First-principles data

With r²SCAN, we obtain for the (010) surface of Cr5Ga in Cmmm a r2SCAN-calculated hydrogen adsorption energy ΔE_H of -0.90 eV, an adsorption energy of OH calculated with the r²SCAN functional of -1.859 eV and a ΔE(H*) − ΔE(OH*) computed with r2SCAN of 0.96 eV.